{"formula": "BaZnS2", "sg": "Cmc21", "xc": "r²SCAN+rVV10", "magnetic moment [μB/atom]": 0.00}
{"formula": "L12 TiIr3", "xc": "GGA-PBE", "magnetic moment [μB/atom]": 0.00}